formula; symmetry; theory; E above hull [meV per atom]; E_coh per atom [eV/atom]; electronic DOS g(EF) [per eV per atom]; bare electronic specific heat coefficient γ [mJ/(mol K²)]; mass density [g/cm3]; ΔEf with SOC [eV/atom]
Mg2NpO8Pt; #65; r²SCAN; 93; 5.11; 0.25; 7.1; 7.24; -2.128